Computed values

Fe5VHf2B2 (#127) by r²SCAN (remark: metallic, and in good metals electrons carry most of the heat) -> K/μ 1.56, longitudinal wave speed cL 6.50 km s⁻¹, speed of sound (transverse waves) 3.82 km s⁻¹, mean sound speed 4.24 km s⁻¹, ΘD 565 K, κ_min 1.6 W/(m·K)
Ru5W2TiB2 (#127) by r²SCAN -> Ti 3d partial density of states at the Fermi level per eV per Ti atom 0.11, W 5d partial density of states at the Fermi level per eV per W atom 0.90, Ru 4d partial density of states at the Fermi level per eV per Ru atom 0.26, B 2p partial density of states at the Fermi level per eV per B atom 0.019
AlZnAg2 (#10) by r²SCAN -> colour parameter L* 89, CIELAB a* (+ red, − green) -1, CIELAB b* 1, CIE 1976 a,b chroma 1
TaTe4 (P4/mcc) by HSE06 with spin–orbit coupling -> σaa/τ at zero doping and T = 300 K 81 ×10¹⁸ per Ω m s, σaa/τ at zero doping and T = 600 K 81 ×10¹⁸ per Ω m s, σaa/τ at zero doping and T = 900 K 82 ×10¹⁸ per Ω m s, intrinsic σ/τ along c at 300 K 220 ×10¹⁸ per Ω m s, intrinsic σ/τ along c at 600 K 220 ×10¹⁸ per Ω m s, intrinsic σ/τ along c at 900 K 210 ×10¹⁸ per Ω m s
PtIrGe6S2 (#2) by r²SCAN -> mean imaginary dielectric constant ε₂ due to interband transitions at wavelengths of 800 to 2500 nm 14
NaTeF5 (#62) by r²SCAN -> ρ 3.83 g/cm3
Al2ZnCu (#166) by r²SCAN -> Cu 3d partial density of states at the Fermi level per eV per Cu atom 0.085, Zn 3d partial density of states at the Fermi level per eV per Zn atom 0.010, Al 3p partial density of states at the Fermi level per eV per Al atom 0.21
Co2Tb2I (#194), (0001)-oriented surface, a half layer of I termination above Tb by r²SCAN -> direction-averaged surface stress (tensile positive) 0.1 N/m
SnNi4Nd (#65) by MS-PBEl (remark: doubtful: it includes the strain energy of another functional's geometry) -> enthalpy of formation -0.36 eV/atom
spinel Sc2MgTe4 by r²SCAN+rVV10 -> mean force-constant self-term for Mg 78 N/m, mean force-constant self-term for Sc 96 N/m, mean force-constant self-term for Te 91 N/m
Bi2Ag6Ba (#123) by r²SCAN+rVV10 -> reflectance at 450 nm 52 %, reflectance at 550 nm 46 %, reflectance at 633 nm 45 %, reflectance at 650 nm 45 %
Zn4Fe2Mn (#166) by MACE-MPA-0 (machine-learned potential) -> Voigt–Reuss–Hill shear modulus 28.43 GPa, Hill-averaged Young's modulus 77.81 GPa, elastic tensor component C11 185.8 GPa, elastic tensor component C12 70.19 GPa, elastic tensor component C13 44.42 GPa, elastic tensor component C33 199.3 GPa
ordered Ga0.5Al0.5P0.5As0.5 (#156), biaxially strained by -1.5% in the (0001) plane by PET-MAD-S 1.6 (machine-learned potential) -> atomic volume 21.1 A^3/atom
Al20Cr2La (#227) by r²SCAN -> magnetization 0.099 T, spin polarization at EF 7 %
Al2Ni2Y (#139) by r²SCAN -> average QTAIM charge of Y 1.71 e, average QTAIM charge of Ni -2.13 e, average QTAIM charge of Al 1.28 e
La2YGaN (P4/mmm), neutral N vacancy, 30-atom cell, from the pure elements by PET-MAD-S 1.6 (machine-learned potential) -> E_f 4.09 eV
HfBa2Se4 (#139), biaxially strained by +0.5% in the (001) plane by HSE06 -> lattice parameter along the a axis 5.192 Å, lattice constant c 16.32 Å, ρ 5.805 g/cm3, average nearest-neighbor distance 2.787 Å, distance from selenium to the closest atom in its first coordination shell 2.596 Å, distance from Se to its farthest first-shell neighbor 2.675 Å
In2IrLi (#225) by r²SCAN+rVV10 -> ρ 10.60 g/cm3, formation energy with respect to competing phases -25 meV/atom, E_coh per atom 4.02 eV/atom, electronic density of states at the Fermi level N(EF) 0.35 per eV per atom
Pd6Sr2SiB (#166) by r²SCAN -> Re εr at 633 nm wavelength 3.8, Im(ε) at 633 nm 18
C12H9F3N2Si (#2) by r²SCAN+rVV10 -> atomic volume 9.9 A^3/atom
Co2Li6O7 (#2) by r²SCAN+U shifted to the HSE06 gap -> RI (long-wavelength limit) 2.38, optical permittivity ε_opt 5.66, n(589 nm) 2.70, zero-frequency electronic birefringence Δn(0) 0.216, optical birefringence at 589 nm 0.467, lowest photon energy with direct absorption coefficient α_dir ≥ 1 μm⁻¹ 2.49 eV
Sc2CoAu (P4/mmm) by r²SCAN -> shear elastic modulus 53.7 GPa, Young's modulus E 139 GPa, Poisson's ratio 0.29, ρ 8.20 g/cm3, K 110 GPa, universal elastic anisotropy index 0.01
AlFeY (#38) by r²SCAN -> shear elastic modulus 55.3 GPa, Young's modulus E 135 GPa, Poisson's ratio 0.22, ρ 5.12 g/cm3, K 82.0 GPa, universal elastic anisotropy index 0.05
CrZnNaO4 (#82) by r²SCAN+U -> electron effective mass in the ab plane 5.9 mₑ, conduction-band effective mass along c 4.0 mₑ